DFT results

Within PBEsol, RaAcAu3Pb in P3m1 is found to have a calculated energy band gap of 0.00 eV.

CaSiF6 (calcium hexafluorosilicate) in P312 was studied in r2SCAN, where its calculated energy band gap equals 8.80 eV.

Within r2SCAN0, MgSiF6 (magnesium hexafluorosilicate) in P312 is found to have a calculated energy band gap of 12.01 eV.

ScCrF5 in C2/m was studied in PBEsol, where its calculated energy band gap equals 1.89 eV.

Li2MgCl4 in I-42m was studied in HSE06, where its calculated energy band gap equals 6.98 eV.

Within r2SCANh, NaLi2AuO2 in Pnnm is found to have a calculated energy band gap of 3.59 eV.

Within GW (G₀W₀@PBEsol), ordered Ga0.5Al0.5N in R3m (pressurized to 1.5 GPa) is found to have a calculated energy band gap of 4.17 eV.

Li2Be3Te4 in P-4m2 was studied in HSE06, where its calculated energy band gap equals 2.34 eV.